According to r2SCAN, the zirconium osmium carbide Zr₅Os₃C (space group P4/mmm, no. 123) has a unit cell volume of 155.4 Å³ and a number of atoms in the cell of 9.

According to rev-vdW-DF2, RuBi4Br2 (space group I4/m) has a cell volume of 877.6 Å³ and a number of atoms in the cell of 28.

At the r2SCAN level, FrIF₆ (space group R3̄, no. 148) shows a volume of the unit cell (hexagonal axes, 24 atoms) of 477.4 Å³.

According to LDA, D03 LaMg₃ has a unit cell volume of 407.0 Å³ and a number of atoms in the cell of 16.

At the SCAN level, the tin lead germanide SnPb₄Ge₅ (space group I4̄m2, no. 119) shows a cell volume of 623.8 Å³ and a number of formula units Z of 2.

According to LAK, the strontium gallium tin hydride SrGaSnH (space group P3m1, no. 156) has a volume of the conventional unit cell of 93.35 Å³ and a number of atoms in the cell of 4.

According to MACE-MPA-0 (machine-learned potential), Ge₄Te₇Se (space group P3m1, no. 156) has a volume of the conventional unit cell of 327.8 Å³ and a number of formula units Z of 1.

According to PBEsol, the ytterbium nickel oxide YbNi₂O₄ (space group C2/m, no. 12) has a cell volume of 155.0 Å³, a number of formula units Z of 2 and a volume per atom of 11.07 Å³.

At the rVV10 level, tetragonal FeSe (remark: not the ground state; doubtful) shows a unit cell volume of 75.22 Å³, a number of formula units Z of 2 and a volume per atom of 18.80 Å³.

At the r2SCAN level, the lanthanum iridium germanide LaIrGe₂ (space group Cmcm, no. 63) shows a unit cell volume of 333.8 Å³ and a number of formula units Z of 4.

According to rVV10, In₄PbGe₃Te₄ (space group Pm, no. 6) has a unit cell volume (12 atoms) of 413.5 Å³ and a volume per atom of 34.46 Å³.

According to PBEsol, RbSnInBr₅Cl (space group P1, no. 1) has a volume of the conventional unit cell (Z = 1) of 335.7 Å³.

At the OFR2 level, the cesium mercury gallium fluoride CsHgGaF₆ (space group P312, no. 149) shows a unit cell volume of 173.8 Å³, a number of atoms in the cell of 9 and a volume per atom of 19.31 Å³.

According to MS-PBEl, AgAuCuPSe4 (space group I-4) has a cell volume V (Z = 2) of 372.2 Å³ and a volume per atom of 23.27 Å³.

At the PBE level, Zr3Fe3BeGe2 (space group P-62m) shows a unit cell volume of 136.6 Å³, a number of formula units Z of 1 and a volume per atom of 15.18 Å³.

At the r2SCAN level, ZrGaCd2 (space group I4/mmm) shows a conventional cell volume (8 atoms) of 162.5 Å³.